HSE06 gives CsLaSe2 in R-3m, no. 166 a formation enthalpy of -2.01 eV atom⁻¹. r2SCAN gives CaRu2Ge2B in P4/mmm a formation enthalpy of -0.49 eV atom⁻¹. r2SCAN gives MgInZrN3 in P2/c a formation enthalpy of -1.04 eV atom⁻¹. PBEsol gives MoPdV in P4/nmm, no. 129 a formation enthalpy of -0.16 eV atom⁻¹. r2SCAN gives AsIn2LiO6 in R3, no. 146 a formation enthalpy of -1.75 eV atom⁻¹. RPA@r2SCAN predicts that WIrRh2 in Cmcm has a formation enthalpy of -0.33 eV atom⁻¹. r2SCAN+rVV10 gives Bi2HgSn2 in C2/m, no. 12 a formation enthalpy of 0.09 eV atom⁻¹. r2SCAN gives TiZn in Pmma a formation enthalpy of -0.24 eV atom⁻¹. BEEF-vdW predicts that CuPt4Ni3 in I4/mmm has a formation enthalpy of -0.10 eV atom⁻¹. r2SCAN+rVV10 gives BaSrHgSb2 in Cmc21 a formation enthalpy of -1.02 eV atom⁻¹. r2SCAN+rVV10 predicts that CoGaSb2 in Cmce, no. 64 has a formation enthalpy of 0.07 eV atom⁻¹. MACE-MPA-0 (machine-learned potential) predicts that Ir3Si2 in P-3m1, no. 164 has a formation enthalpy of -0.59 eV atom⁻¹.